- LaCrO3 [Pm-3m, cubic]: r2SCAN+U V_zz(La) 0.00 ×10²¹ V/m², V_zz(Cr) 0.00 ×10²¹ V/m², V_zz(O) 3.36 ×10²¹ V/m², oxygen electric field gradient (EFG) asymmetry parameter 0.00, modulus of the oxygen nuclear quadrupole coupling e²Qq/h 2.08 MHz, highest ν_NQR(O) 0.623 MHz
- CaMnAmTiO6 [Pc, monoclinic]: r2SCAN+U V_zz(Ca) 2.53 ×10²¹ V/m², calcium electric field gradient (EFG) asymmetry parameter 0.89, modulus of the calcium nuclear quadrupole coupling e²Qq/h 2.49 MHz, highest ν_NQR(Ca) 0.488 MHz, V_zz(Mn) 5.13 ×10²¹ V/m², manganese electric field gradient (EFG) asymmetry parameter 0.73